DFT results

According to r²SCAN, La2Rh3CuSn4 (#115) has a distance to the convex hull of 27 meV/atom, a cohesive energy (E_coh) of 4.83 eV per atom, a DOS at E_F of 0.67 per eV per atom, a Sommerfeld constant without mass enhancement of 15.7 mJ/(mol K²), a D_calc of 8.53 g/cm^3 and a formation energy per atom including spin-orbit coupling of -0.715 eV per atom.
According to r2SCAN+rVV10, Hg2GeSiAs4 (#82) has a distance to the convex hull of 47 meV/atom, a cohesive energy (E_coh) of 2.84 eV per atom, a DOS at E_F of 0.001 per eV per atom, a Sommerfeld constant without mass enhancement of 0.024 mJ/(mol K²), a D_calc of 6.82 g/cm^3 and a formation energy per atom including spin-orbit coupling of -0.031 eV per atom.